Calculated properties

With r²SCAN+rVV10, we obtain for C8H24Cu5N34 (space group P-1) a layer height h from lowest to highest nucleus of 11.31 Å, an interlayer d-spacing of the bulk of 10.22 Å and a minimum interlayer atom–atom distance of 2.34 Å.

With r²SCAN+rVV10, we obtain for monoclinic ruthenium diselenide (space group #11) a layer height h from lowest to highest nucleus of 3.31 Å, an interlayer d-spacing of the bulk of 5.85 Å and a minimum interlayer atom–atom distance of 3.35 Å.

Calculations on monoclinic Mn₂Se₃S (space group #6) with r²SCAN+rVV10 yield a layer height h from lowest to highest nucleus of 2.86 Å, an interlayer d-spacing of the bulk of 5.66 Å and a minimum interlayer atom–atom distance of 3.47 Å.

With r²SCAN+rVV10, we obtain for Ti3NbS8 (space group R-3m) a layer height h from lowest to highest nucleus of 2.89 Å, a layer strain upon isolation from the bulk of 0.0 %, an interlayer d-spacing of the bulk of 5.95 Å and a minimum interlayer atom–atom distance of 3.61 Å.

Calculations on monoclinic Ge₂SiAs₃ (space group #12) with r²SCAN+rVV10 yield a layer height h from lowest to highest nucleus of 4.86 Å, an interlayer d-spacing of the bulk of 6.86 Å and a minimum interlayer atom–atom distance of 3.58 Å.

Calculations on trigonal In₂HfF₆ (space group #164) with r²SCAN+rVV10 yield a layer height h from lowest to highest nucleus of 5.44 Å, a layer strain upon isolation from the bulk of 0.5 %, an interlayer d-spacing of the bulk of 6.37 Å and a minimum interlayer atom–atom distance of 3.43 Å.